## TaRu3B [Pm-3m]
DFT-r2SCAN results
unit cell volume: 66.05 Å³
number of atoms in the cell: 5